DFT results

crystal	symmetry	case	theory	orientationally averaged κph at T = 300 K from the BTE with MLIP force constants [W m-1 K-1]	lattice contribution to the thermal conductivity at 300 K, maximum over all directions (Boltzmann transport, machine-learnt potential) [W m-1 K-1]	lowest directional lattice thermal conductivity at 300 K from the Boltzmann transport equation with a machine-learning interatomic potential [W m-1 K-1]	κph anisotropy ratio (max/min, 300 K, MLFF + BTE)	κL,avg (300 K, isotopically pure, BTE, MLIP) [W m-1 K-1]	mode-averaged relative phonon linewidth ⟨Γ/ω⟩ (MLFF + BTE, 300 K) [%]
YPtSbO₆	P312	temperature: 300	Boltzmann equation in PET-MAD, on a structure that the potential relaxed and DFT didn't	12.46	14.31	8.78	1.63	12.51	0.71
Zn₂AlO₂N	Cmc2₁	temperature: 300, grain: 20	Boltzmann equation in PET-MAD, on a structure that the potential relaxed and DFT didn't	26.51	28.63	23.12	1.24	28.15	0.96